DFT results

crystal	space group	case	functional	mean isomer shift against InSb [mm/s]
Cl₆Cs₂Sb	I4₁/amd	Sb-121 Mossbauer data	r²SCAN+rVV10	-3.67